Q: What does GGA-PBEsol give for AgIrS2 (space group R-3m)?
A: The unit-cell volume (hexagonal axes) is 230.5 Å³ and the number of formula units Z is 3.

Task: estimate the MS1 result for BePb2SSe2 (space group P-3m1).
Answer: unit-cell volume (Z = 1) 138.5 Å³ and volume per atom 23.09 Å³

Q: What does DFT-LDA give for ZrS3 (space group P21/m)?
A: The unit cell volume (Z = 2) is 156.4 Å³ and the volume per atom is 19.55 Å³.

Task: estimate the r2SCAN+rVV10 result for Bi2MoO6 (space group P21).
Answer: conventional cell volume (18 atoms) 266.9 Å³

Q: What does GGA-PBEsol give for NbSiBi (space group P4/nmm)?
A: The cell volume (6 atoms) is 114.7 Å³.

Task: estimate the HSE result for Ti2Pt2NiCuAl2 (space group P-4m2).
Answer: unit cell volume 112.5 Å³ and number of formula units Z 1

Task: estimate the r2SCAN+SOC result for LaAg4In2 (space group I4/mmm).
Answer: unit cell volume (14 atoms) 298.8 Å³

Task: estimate the HSE result for Cs2NiFeO4 (space group P-1).
Answer: conventional cell volume (Z = 4) 587.5 Å³ and volume per atom 18.36 Å³

Q: What does r²SCAN give for Ag3Al4 (space group R-3m)?
A: The unit cell volume (hexagonal axes, Z = 3) is 345.7 Å³ and the volume per atom is 16.46 Å³.

Q: What does r²SCAN give for CrRh6Ir (space group P4/mmm)?
A: The unit-cell volume (8 atoms) is 109.8 Å³.

Task: estimate the r²SCAN result for SnGe3Si10 (space group R3m).
Answer: unit-cell volume (hexagonal axes) 903.8 Å³ and number of formula units Z 3

Task: estimate the r²SCAN result for L12 Pt3Ga.
Answer: unit-cell volume 59.68 Å³ and number of formula units Z 1